Simulation summary

cubic In2O3 (110)/tetragonal HfO2 (100) stack by r²SCAN+rVV10 -> W_sep 2.88 J/m2, minimum interfacial distance 2.08 Å, potential step due to the interface dipole -0.01 eV
cubic NbC (100)/orthorhombic GeS (100) stack by r²SCAN+rVV10 (remark: this method failed a lab check: work of separation) -> W_sep 0.76 J/m2
cubic ScPt (110)/tetragonal CaGeN2 (001) stack by r²SCAN+rVV10 (remark: this method failed a lab check: work of separation) -> W_sep 2.46 J/m2
trigonal ZrTe2 (0001)/trigonal HfTe2 (0001) stack by r²SCAN+rVV10 -> W_sep 0.347 J/m2, minimum interfacial distance 3.98 Å, contact potential difference Φ(ZrTe2) − Φ(HfTe2) 0.153 eV
orthorhombic Mo2C (010)/cubic HoRh (110) stack by r²SCAN+rVV10 -> W_sep 3.56 J/m2, minimum interfacial distance 2.04 Å
rhombohedral NaInSe2 (10-14)/cubic Na2S (111) stack by r²SCAN+rVV10 -> W_sep 0.37 J/m2, minimum interfacial distance 2.86 Å, potential step due to the interface dipole 0.74 eV
orthorhombic Cr3C (010)/hexagonal Ru (10-10) stack, coincidence cell 3 by r²SCAN+rVV10 -> W_sep 6.04 J/m2, minimum interfacial distance 2.28 Å, contact potential difference Φ(Cr3C) − Φ(Ru) -0.491 eV
Co (0001)/WO3 (010) by r²SCAN+rVV10 (remark: this method failed a lab check: a work of adhesion's change between two substrates) -> W_sep 1.00 J/m2, W_adh (upper limit 2 × metal surface energy) 1.00 J/m2, equilibrium wetting angle θ_eq 127 °